Crystal; Space group; Functional; Result
KZn₄ScO₆; #166; r2SCAN; "volume of the unit cell (hexagonal axes) 447.1 Å³; number of formula units Z 3"
AlSb; R-3m; LDA; "conventional cell volume (hexagonal axes) 131.0 Å³; number of atoms in the cell 6"
Hg₆SeTe₅; #25; HSE06; "cell volume V (Z = 1) 412.0 Å³; volume per atom 34.33 Å³"
ordered GaP₀.₇₅Sb₀.₂₅; #121; PET-OMat-S (machine-learned potential); "unit-cell volume (16 atoms) 366.1 Å³; volume per atom 22.88 Å³"
ZrPtSi; #62; PBEsol; volume of the unit cell (12 atoms) 192.8 Å³
Bi₂NiTiO₆; #146; r2SCAN+U; cell volume (hexagonal axes, Z = 3) 374.4 Å³
LaMoN₂; #166; r2SCAN; "volume of the conventional unit cell (hexagonal axes, Z = 3) 156.4 Å³; volume per atom 13.03 Å³"
Rb₂LaSbTe₃S; #6; PBEsol; "cell volume 287.1 Å³; number of formula units Z 1"
SrRhCuGe₂; #119; r2SCAN; "cell volume V 189.3 Å³; number of atoms in the cell 10"
In₂B; #11; r2SCAN; "conventional cell volume 1597 Å³; number of formula units Z 26; volume per atom 20.47 Å³"
HfW₂N; #65; PBEsol; "conventional cell volume 114.8 Å³; number of formula units Z 2"
Au₂InGaO₄; #51; PBEsol; "volume of the unit cell 212.1 Å³; number of formula units Z 2"
ordered Bi₂Te₁.₅Se₁.₅; #166; PBE+D3(BJ); "conventional cell volume (hexagonal axes) 923.3 Å³; number of atoms in the cell 30"
La2MgSi2; P4/mbm; r2SCAN; "unit cell volume 254.9 Å³; number of atoms in the cell 10"
Rb₂RhH₅; #123; r2SCAN; "unit-cell volume (8 atoms) 138.7 Å³; volume per atom 17.34 Å³"
MnRuAl₁₂; #38; r2SCAN; "conventional cell volume (Z = 2) 427.8 Å³; volume per atom 15.28 Å³"
Gd2ReRu3; P63/mmc; r2SCAN; "cell volume 216.4 Å³; number of formula units Z 2"
MgPt₅Zn₄; #123; r2SCAN; "unit cell volume 144.0 Å³; number of formula units Z 1; volume per atom 14.40 Å³"
Li₂CrBr₄; #12; CHGNet 0.3.0 (machine-learned potential); "conventional cell volume 340.4 Å³; number of formula units Z 2"
CaMnCl₅; #15; MACE-MPA-0 (machine-learned potential); cell volume V (28 atoms) 759.1 Å³
Li2CaMgAsPO8; P3; PBEsol; "unit cell volume 152.2 Å³; number of formula units Z 1"
Ta₉Au₈C₆; #147; r2SCAN; volume of the conventional unit cell (Z = 1) 334.2 Å³
CdMgS₂; #156; PBEsol; "cell volume V 94.76 Å³; number of formula units Z 1; volume per atom 23.69 Å³"
In₂GaAlN₄; #6; r2SCAN; "volume of the unit cell 104.4 Å³; number of formula units Z 1"
Cs₃NiO₂(O₂)₂; #5; r2SCAN+U; "unit cell volume 993.6 Å³; number of atoms in the cell 40; volume per atom 24.84 Å³"
TlYbF₃; #221; SevenNet-l3i5 (machine-learned potential); cell volume V (5 atoms) 88.51 Å³
CoZr₁₅O₃₂; #1; r2SCAN; "cell volume 537.6 Å³; number of atoms in the cell 48"
KAu3S2; R-3m; HSEsol; "conventional cell volume (hexagonal axes) 534.1 Å³; number of atoms in the cell 18; volume per atom 29.67 Å³"
NaCdPS₄; #82; r2SCAN; "cell volume V 372.6 Å³; number of formula units Z 2"
Mn₂NiIn₃; #123; SOGGA; "unit cell volume 95.12 Å³; number of formula units Z 1; volume per atom 15.85 Å³"
vacancy-ordered double perovskite Cs₂TeBr₆; -; MS2; unit cell volume (Z = 4) 1364 Å³
Mg₂Zn₂S₃Te; #160; PBEsol; "volume of the conventional unit cell (hexagonal axes) 553.2 Å³; number of formula units Z 3"